Simulation summary

Within r2SCAN, Pd4MgCa2Si3 (space group No. 115) is found to have a hyperbolic window width of 0.00 eV and an average interband contribution to Im(ε) in the 800–2500 nm range of 35. Within r2SCAN, Sc2RuAu (space group P4/mmm) is found to have a hyperbolic window width of 0.00 eV and an average interband contribution to Im(ε) in the 800–2500 nm range of 27. Mg3IrIn (space group P21/m) was studied in r2SCAN, where its hyperbolic window width equals 0.00 eV and its average interband contribution to Im(ε) in the 800–2500 nm range equals 31. Within r2SCAN, CeNiB4 (space group I4/mmm) is found to have a hyperbolic window width of 0.00 eV and an average interband contribution to Im(ε) in the 800–2500 nm range of 34. Mg2NiPdAs2 (space group Ibam) was studied in r2SCAN, where its hyperbolic window width equals 0.00 eV and its average interband contribution to Im(ε) in the 800–2500 nm range equals 23. Ga2Zn2AgCa (space group No. 164) was studied in r2SCAN, where its hyperbolic window width equals 0.00 eV and its average interband contribution to Im(ε) in the 800–2500 nm range equals 29. BaLaAu2 (space group P21/m) was studied in r2SCAN, where its hyperbolic window width equals 0.00 eV and its average interband contribution to Im(ε) in the 800–2500 nm range equals 32. Nb14WMo (space group Cmmm) was studied in r2SCAN, where its hyperbolic window width equals 0.00 eV and its average interband contribution to Im(ε) in the 800–2500 nm range equals 28. Within r2SCAN, La2CoPd3Ge4 (space group P4mm) is found to have a hyperbolic window width of 0.00 eV and an average interband contribution to Im(ε) in the 800–2500 nm range of 35. CuRh2Sc3 (space group No. 123) was studied in r2SCAN, where its hyperbolic window width equals 0.00 eV and its average interband contribution to Im(ε) in the 800–2500 nm range equals 30. Sr2MgZn3 (space group Imm2) was studied in r2SCAN, where its hyperbolic window width equals 0.00 eV and its average interband contribution to Im(ε) in the 800–2500 nm range equals 30. Ga4Zn3IrLa2 (space group No. 115) was studied in r2SCAN, where its hyperbolic window width equals 0.00 eV and its average interband contribution to Im(ε) in the 800–2500 nm range equals 34. Y8Te4Se3S (space group No. 166) was studied in r2SCAN+rVV10, where its hyperbolic window width equals 0.30 eV and its average interband contribution to Im(ε) in the 800–2500 nm range equals 23. LaYPd (space group P21/c) was studied in r2SCAN, where its hyperbolic window width equals 0.00 eV and its average interband contribution to Im(ε) in the 800–2500 nm range equals 43. Al2NiTi (space group No. 123) was studied in r2SCAN, where its hyperbolic window width equals 0.00 eV and its average interband contribution to Im(ε) in the 800–2500 nm range equals 35. Within r2SCAN+rVV10, ZrLa4N4 (space group No. 166) is found to have a hyperbolic window width of 0.00 eV and an average interband contribution to Im(ε) in the 800–2500 nm range of 23. NiSr2Ge (space group No. 160) was studied in r2SCAN+rVV10, where its hyperbolic window width equals 0.26 eV and its average interband contribution to Im(ε) in the 800–2500 nm range equals 25. Within r2SCAN+rVV10, Y5PbTe4 (space group No. 87) is found to have a hyperbolic window width of 0.00 eV and an average interband contribution to Im(ε) in the 800–2500 nm range of 4.0. Within r2SCAN, CaAg2Zn (space group Pnma) is found to have a hyperbolic window width of 0.00 eV and an average interband contribution to Im(ε) in the 800–2500 nm range of 37. Within r2SCAN, In3Mg2Li (space group No. 65) is found to have a hyperbolic window width of 0.00 eV and an average interband contribution to Im(ε) in the 800–2500 nm range of 23. NiZrSc4 (space group No. 123) was studied in r2SCAN, where its hyperbolic window width equals 0.00 eV and its average interband contribution to Im(ε) in the 800–2500 nm range equals 37. Within r2SCAN, Zn3PtCa (space group No. 63) is found to have a hyperbolic window width of 0.00 eV and an average interband contribution to Im(ε) in the 800–2500 nm range of 53. Within r2SCAN, Pd3ZrHf2 (space group No. 123) is found to have a hyperbolic window width of 0.00 eV and an average interband contribution to Im(ε) in the 800–2500 nm range of 43. In3Pd2Sr2 (space group No. 12) was studied in r2SCAN, where its hyperbolic window width equals 0.00 eV and its average interband contribution to Im(ε) in the 800–2500 nm range equals 33. Within r2SCAN, MoNbTa14 (space group No. 65) is found to have a hyperbolic window width of 0.00 eV and an average interband contribution to Im(ε) in the 800–2500 nm range of 23. GaZnMg3 (space group No. 1) was studied in r2SCAN, where its hyperbolic window width equals 0.00 eV and its average interband contribution to Im(ε) in the 800–2500 nm range equals 85. Within r2SCAN, Sn3Cu4Ca2Ge (space group No. 115) is found to have a hyperbolic window width of 0.00 eV and an average interband contribution to Im(ε) in the 800–2500 nm range of 28. YMg7 (space group P-6m2) was studied in r2SCAN, where its hyperbolic window width equals 0.00 eV and its average interband contribution to Im(ε) in the 800–2500 nm range equals 54. Within r2SCAN, Ga3Pt5Sr (space group No. 63) is found to have a hyperbolic window width of 0.00 eV and an average interband contribution to Im(ε) in the 800–2500 nm range of 43. Within r2SCAN, La2Pd4AuAl3 (space group P-4m2) is found to have a hyperbolic window width of 0.00 eV and an average interband contribution to Im(ε) in the 800–2500 nm range of 41. Within r2SCAN, BaNiIn4 (space group Pmma) is found to have a hyperbolic window width of 0.00 eV and an average interband contribution to Im(ε) in the 800–2500 nm range of 38. NdTe3 (space group No. 63) was studied in r2SCAN+rVV10, where its hyperbolic window width equals 1.89 eV and its average interband contribution to Im(ε) in the 800–2500 nm range equals 16.